Calculated properties

formula & symmetry & functional & result \\
\hline
CaRh2GaSi & P4/nmm & DFT (r2SCAN) & cell volume (Z = 2) 171.1 Å³ \\
Tl2HgPu3O12 & C2/m & DFT (r2SCAN) & volume of the conventional unit cell 610.9 Å³; number of atoms in the cell 36; volume per atom 16.97 Å³ \\